Simulation summary

Formula; Space group; System; Theory; Independent-particle refractive index in the long-wavelength limit; Long-wavelength birefringence in the independent-particle approximation
monoclinic barium manganese palladium oxide Ba8Mn13Pd3O40; No. 10; gap: HSE06, wavelength: 589, thickness: 500; r²SCAN+U with independent particles and HSE06's gap, at long wavelengths; 2.29; 0.201
rhombohedral sodium lithium molybdenum fluoride NaLi2MoF6; No. 146; gap: HSE06, wavelength: 589, thickness: 500; r²SCAN+U with independent particles and HSE06's gap, at long wavelengths; 1.49; 0.004
hexagonal potassium zinc phosphide KZnP; No. 187; gap: HSE06, wavelength: 589, thickness: 500; r²SCAN with independent particles and HSE06's gap, at long wavelengths; 2.60; 0.676
monoclinic ZrIBr; No. 11; gap: HSE06, wavelength: 589, thickness: 500; r²SCAN+rVV10 with independent particles and HSE06's gap, at long wavelengths; 3.29; 1.746
rhombohedral sodium terbium sulfide NaTbS2; No. 166; gap: HSE06, wavelength: 589, thickness: 500; PBE with independent particles and HSE06's gap, at long wavelengths; 2.30; 0.129
orthorhombic rubidium titanium oxide Rb2TiO3; No. 63; gap: HSE06, wavelength: 589, thickness: 500; r²SCAN with independent particles and HSE06's gap, at long wavelengths; 1.80; 0.061
cubic cesium scandium indium bromide Cs2ScInBr6; No. 225; gap: G0W0, wavelength: 589, thickness: 500; r²SCAN+rVV10 with independent particles and G0W0's gap, at long wavelengths; 1.84; 0.000
trigonal rubidium calcium hafnium nitride Rb2CaHf11N16; No. 164; gap: HSE06, wavelength: 589, thickness: 500; r²SCAN with independent particles and HSE06's gap, at long wavelengths; 2.52; 0.272